DFT (PBEsol) predicts that cesium tetrafluoromanganate(II) (space group I4/mmm, #139) has a formation energy of -2.54 eV per atom.
HSE06 hybrid DFT predicts that Pt7Ag (space group Fm-3m, #225) has a formation energy of -0.03 eV per atom.
DFT (PBEsol) predicts that Sr2Pd3CdBi4 (space group P-4m2, #115) has a formation energy of -0.54 eV per atom.
r2SCAN meta-GGA predicts that NaGdOSe (space group I-4m2) has a formation energy of -2.49 eV per atom.
vdW-DF2 gives Sr2Y2O4IBr (space group P4mm) (1 + 1 superlattice) (remark: doubtful: it includes the strain energy of another functional's geometry) a formation energy of -3.23 eV per atom.
r2SCAN meta-GGA gives Cu5Ga3 (space group Cmmm, #65) a formation energy of -0.06 eV per atom.
DFT-LDA gives MgAgInGa (space group Cm, #8) a formation energy of -0.09 eV per atom.
r2SCAN meta-GGA gives CoPd2Te2 (space group P321, #150) a formation energy of -0.19 eV per atom.